formula, symmetry, theory, mean electron mass [m_e]
rock-salt BaS, Fm-3m, DFT (PBE), 0.44